According to r²SCAN+U, a random alloy of Ba5V2.5Co2.5O14 (C2/m) has an average sphere-integrated spin moment magnitude per Co atom of 1.17 μB and an average sphere-integrated spin moment magnitude per V atom of 0.46 μB.